Calculated properties

LaMgNi2Ga2 [P-3m1] was studied in AM05, where its density of states within about 0.2 eV of the Fermi level equals 0.622 states/eV per atom.